DFT results

Task: estimate the r2SCAN+rVV10 result for YIn2GaS6 [C2/c].
Answer: elastic stiffness constant C46 4.4 GPa

Task: estimate the r2SCAN meta-GGA result for Au3O4 [P2_1/c].
Answer: elastic stiffness constant C44 43.7 GPa, elastic stiffness constant C55 32.5 GPa, elastic stiffness constant C66 32.0 GPa, elastic stiffness constant C15 -7.3 GPa, elastic stiffness constant C25 -14.3 GPa and elastic stiffness constant C35 -17.2 GPa

Q: What does r2SCAN meta-GGA give for Y3CTe [Cmcm]?
A: The elastic stiffness constant C44 is 55.0 GPa, the elastic stiffness constant C55 is 59.5 GPa and the elastic stiffness constant C66 is 62.1 GPa.

Task: estimate the r2SCAN meta-GGA result for BaSrCuGe2Si [Fmmm].
Answer: elastic stiffness constant C11 140 GPa, elastic stiffness constant C12 23.6 GPa, elastic stiffness constant C13 31.6 GPa, elastic stiffness constant C22 99.6 GPa, elastic stiffness constant C23 22.0 GPa and elastic stiffness constant C33 132 GPa

Task: estimate the r2SCAN meta-GGA result for VFePt6 [P4/mmm].
Answer: elastic stiffness constant C11 358 GPa, elastic stiffness constant C12 200 GPa, elastic stiffness constant C13 202 GPa, elastic stiffness constant C33 352 GPa, elastic stiffness constant C44 129 GPa and elastic stiffness constant C66 127 GPa

Q: What does r2SCAN meta-GGA give for Ba2Cu6As5 [I4/mmm]?
A: The elastic stiffness constant C11 is 142 GPa, the elastic stiffness constant C12 is 26.3 GPa, the elastic stiffness constant C13 is 53.7 GPa, the elastic stiffness constant C33 is 78.8 GPa, the elastic stiffness constant C44 is 28.5 GPa and the elastic stiffness constant C66 is 21.7 GPa.

Task: estimate the r2SCAN meta-GGA result for Ta3S5 [P1].
Answer: elastic stiffness constant C24 14.1 GPa, elastic stiffness constant C25 6.9 GPa, elastic stiffness constant C26 -13.8 GPa, elastic stiffness constant C34 8.0 GPa, elastic stiffness constant C35 25.2 GPa and elastic stiffness constant C36 -2.2 GPa

Task: estimate the r2SCAN+rVV10 result for AuScSnTe3 [P21/m].
Answer: elastic stiffness constant C11 67.3 GPa, elastic stiffness constant C12 16.9 GPa, elastic stiffness constant C13 19.3 GPa, elastic stiffness constant C22 69.5 GPa, elastic stiffness constant C23 20.1 GPa and elastic stiffness constant C33 59.0 GPa

Q: What does r2SCAN meta-GGA give for Sr2GaO3Cl [P4/nmm]?
A: The elastic stiffness constant C11 is 157 GPa, the elastic stiffness constant C12 is 93.1 GPa, the elastic stiffness constant C13 is 38.2 GPa, the elastic stiffness constant C33 is 70.9 GPa, the elastic stiffness constant C44 is 46.2 GPa and the elastic stiffness constant C66 is 92.0 GPa.

Task: estimate the r2SCAN meta-GGA result for Y3Ni4In2 [C2/m].
Answer: elastic stiffness constant C46 2.4 GPa

Q: What does r2SCAN meta-GGA give for La2Mg4CoPt [Amm2]?
A: The elastic stiffness constant C11 is 79.7 GPa, the elastic stiffness constant C12 is 48.2 GPa, the elastic stiffness constant C13 is 27.3 GPa, the elastic stiffness constant C22 is 72.6 GPa, the elastic stiffness constant C23 is 42.8 GPa and the elastic stiffness constant C33 is 94.3 GPa.

Task: estimate the r2SCAN meta-GGA result for HfNbNi6 [P-6m2].
Answer: elastic stiffness constant C11 360 GPa, elastic stiffness constant C12 150 GPa, elastic stiffness constant C13 136 GPa, elastic stiffness constant C33 382 GPa and elastic stiffness constant C44 65.2 GPa

Task: estimate the r2SCAN meta-GGA result for La3Ga2Al4 [C2/m].
Answer: elastic stiffness constant C44 56.7 GPa, elastic stiffness constant C55 45.1 GPa, elastic stiffness constant C66 55.6 GPa, elastic stiffness constant C15 -16.0 GPa, elastic stiffness constant C25 -1.6 GPa and elastic stiffness constant C35 -13.7 GPa

Q: What does r2SCAN+rVV10 give for Ba5In4Te4S7 [Imm2]?
A: The elastic stiffness constant C44 is 9.3 GPa, the elastic stiffness constant C55 is 18.9 GPa and the elastic stiffness constant C66 is 24.3 GPa.

Q: What does r2SCAN meta-GGA give for SrPdAl11 [C2/m]?
A: The elastic stiffness constant C46 is -7.1 GPa.

Q: What does r2SCAN+U give for ZnCrP2O7 [P-1]?
A: The elastic stiffness constant C24 is -6.7 GPa, the elastic stiffness constant C25 is 22.8 GPa, the elastic stiffness constant C26 is 11.3 GPa, the elastic stiffness constant C34 is -11.3 GPa, the elastic stiffness constant C35 is 26.8 GPa and the elastic stiffness constant C36 is -11.6 GPa.

Q: What does r2SCAN+rVV10 give for C8H24Cu5N34 [P-1]?
A: The elastic stiffness constant C24 is -2.2 GPa, the elastic stiffness constant C25 is 1.9 GPa, the elastic stiffness constant C26 is 1.3 GPa, the elastic stiffness constant C34 is 1.7 GPa, the elastic stiffness constant C35 is -4.4 GPa and the elastic stiffness constant C36 is 0.3 GPa.

Task: estimate the r2SCAN meta-GGA result for PrPdCd [P-62m].
Answer: elastic stiffness constant C11 112 GPa, elastic stiffness constant C12 63.1 GPa, elastic stiffness constant C13 68.9 GPa, elastic stiffness constant C33 102 GPa and elastic stiffness constant C44 34.0 GPa

Task: estimate the r2SCAN meta-GGA result for olivine lithium magnesium phosphate.
Answer: elastic stiffness constant C44 53.5 GPa, elastic stiffness constant C55 68.2 GPa and elastic stiffness constant C66 67.5 GPa

Task: estimate the r2SCAN+rVV10 result for La2GaSb [Cmcm].
Answer: elastic stiffness constant C44 18.3 GPa, elastic stiffness constant C55 62.6 GPa and elastic stiffness constant C66 19.9 GPa

Q: What does r2SCAN+U give for RbCoF4 [P-1]?
A: The elastic stiffness constant C45 is 0.4 GPa, the elastic stiffness constant C46 is -1.1 GPa and the elastic stiffness constant C56 is -4.4 GPa.

Task: estimate the r2SCAN meta-GGA result for BiCuSCl2 [Cmcm].
Answer: elastic stiffness constant C44 24.1 GPa, elastic stiffness constant C55 21.6 GPa and elastic stiffness constant C66 23.0 GPa

Q: What does r2SCAN meta-GGA give for Hg2Te2O7 [C2/c]?
A: The elastic stiffness constant C44 is 24.4 GPa, the elastic stiffness constant C55 is 45.0 GPa, the elastic stiffness constant C66 is 30.0 GPa, the elastic stiffness constant C15 is 21.1 GPa, the elastic stiffness constant C25 is -18.1 GPa and the elastic stiffness constant C35 is 38.6 GPa.

Task: estimate the r2SCAN+rVV10 result for La3SbTe2 [C2/c].
Answer: elastic stiffness constant C11 97.9 GPa, elastic stiffness constant C12 31.1 GPa, elastic stiffness constant C13 48.2 GPa, elastic stiffness constant C22 99.2 GPa, elastic stiffness constant C23 48.6 GPa and elastic stiffness constant C33 82.0 GPa

Q: What does r2SCAN meta-GGA give for ScAl3N4 [Cm]?
A: The elastic stiffness constant C46 is 1.0 GPa.

Task: estimate the r2SCAN meta-GGA result for CuPtF6 [P-1].
Answer: elastic stiffness constant C24 -2.5 GPa, elastic stiffness constant C25 9.2 GPa, elastic stiffness constant C26 6.6 GPa, elastic stiffness constant C34 -3.3 GPa, elastic stiffness constant C35 3.8 GPa and elastic stiffness constant C36 3.6 GPa

Task: estimate the r2SCAN meta-GGA result for Sr2NiIr3Ge4 [P-4m2].
Answer: elastic stiffness constant C11 165 GPa, elastic stiffness constant C12 101 GPa, elastic stiffness constant C13 108 GPa, elastic stiffness constant C33 155 GPa and elastic stiffness constant C44 52.7 GPa

Q: What does r2SCAN+rVV10 give for Y3GeTe2 [Immm]?
A: The elastic stiffness constant C44 is 31.0 GPa, the elastic stiffness constant C55 is 66.8 GPa and the elastic stiffness constant C66 is 30.0 GPa.

Q: What does r2SCAN meta-GGA give for Mg2ZnAl [Amm2]?
A: The elastic stiffness constant C44 is 22.5 GPa, the elastic stiffness constant C55 is 38.5 GPa and the elastic stiffness constant C66 is 32.4 GPa.

Task: estimate the r2SCAN+rVV10 result for RbK2InBr4 [P2/m].
Answer: elastic stiffness constant C11 27.7 GPa, elastic stiffness constant C12 10.1 GPa, elastic stiffness constant C13 15.9 GPa, elastic stiffness constant C22 27.9 GPa, elastic stiffness constant C23 15.8 GPa and elastic stiffness constant C33 23.9 GPa

Task: estimate the r2SCAN meta-GGA result for double perovskite Ba2ErSbO6.
Answer: elastic stiffness constant C11 293 GPa, elastic stiffness constant C12 76.9 GPa and elastic stiffness constant C44 82.6 GPa

Q: What does r2SCAN+rVV10 give for full-Heusler Na2TlSb?
A: The elastic stiffness constant C11 is 53.7 GPa, the elastic stiffness constant C12 is 17.1 GPa and the elastic stiffness constant C44 is 26.4 GPa.